Simulation summary

[r2SCAN] Nb3WMo2 (space group Imma): niobium 4d occupation number per atom = 4.2, occupied Nb 4d band center relative to the Fermi level = -2.11 eV, tungsten 5d occupation number per atom = 4.9, occupied W 5d band center relative to the Fermi level = -2.05 eV, molybdenum 4d occupation number per atom = 5.3, occupied Mo 4d band center relative to the Fermi level = -1.98 eV
[r2SCAN+rVV10] Ac2LaRb3Se6 (space group #12): rubidium 4p occupation number per atom = 6.0, DOS-weighted average of E − E_VBM over occupied Rb 4p states = -9.96 eV, lanthanum 5d occupation number per atom = 1.7, lanthanum 4f occupation number per atom = 0.2, DOS-weighted average of E − E_VBM over occupied La 4f states = -0.48 eV, actinium 6d occupation number per atom = 1.8
[r2SCAN] Sn4Zn3Ba2Ge (space group #115): barium 5p occupation number per atom = 6.0, occupied Ba 5p band center relative to the Fermi level = -14.18 eV, zinc 3d occupation number per atom = 10, occupied Zn 3d band center relative to the Fermi level = -7.69 eV, tin 5s occupation number per atom = 1.7, occupied Sn 5s band center relative to the Fermi level = -7.38 eV
[r2SCAN] Sc3Zr3NiTe2 (space group P-62m): tellurium 5s occupation number per atom = 1.6, occupied Te 5s band center relative to the Fermi level = -13.02 eV, tellurium 5p occupation number per atom = 4.3, occupied Te 5p band center relative to the Fermi level = -4.96 eV